Pb3Cl4Br2 [P-3m1] was studied in r2SCAN, where its unit cell volume (Z = 1) equals 272.8 Å³. Al2ScSn [P4/mmm] was studied in SOGGA, where its unit cell volume (4 atoms) equals 75.00 Å³. Sc5Pt4Si6 [Immm] was studied in r2SCAN, where its unit cell volume equals 496.8 Å³ and its number of formula units Z equals 2. Within HSE06, CsTaO3 [P4mm] is found to have a unit cell volume (Z = 1) of 91.00 Å³. Within revPBE, Ta8C5 [R-3m] is found to have a unit cell volume (hexagonal axes, 39 atoms) of 521.6 Å³. Sr2CuGa [R3m] was studied in r2SCAN, where its unit cell volume (hexagonal axes) equals 402.4 Å³ and its number of atoms in the cell equals 12. Within r2SCAN, Hf2PdSi2 [C2/m] is found to have a unit cell volume (Z = 4) of 330.3 Å³ and a volume per atom of 16.52 Å³. Within HSEsol, Sc2GaSb [Cmcm] is found to have a unit cell volume of 354.3 Å³ and a number of atoms in the cell of 16. Rh2Pt [P-3m1] was studied in r2SCAN+SOC, where its unit cell volume (Z = 1) equals 42.79 Å³ and its volume per atom equals 14.26 Å³. Ag2CdPbS2Se2 [Fmm2] was studied in optB88-vdW, where its unit cell volume (32 atoms) equals 882.8 Å³. Within PBEsol, InB5P6 [R3] is found to have a unit cell volume (hexagonal axes, Z = 3) of 481.9 Å³. Within PET-OMat-S (machine-learned potential), CaYSb [P4/nmm] is found to have a unit cell volume of 182.6 Å³, a number of formula units Z of 2 and a volume per atom of 30.43 Å³. Ga3O3N [R-3m] was studied in r2SCAN, where its unit cell volume (hexagonal axes, Z = 6) equals 432.2 Å³. Ga2AlAs3 [P3m1] was studied in PBE+D3(BJ), where its unit cell volume (6 atoms) equals 138.5 Å³. Within r2SCAN, CdGeAsSb [Cc] is found to have a unit cell volume of 452.7 Å³, a number of atoms in the cell of 16 and a volume per atom of 28.29 Å³. Ta4Zn3 [P6/mmm] was studied in r2SCAN, where its unit cell volume equals 111.3 Å³ and its number of formula units Z equals 1.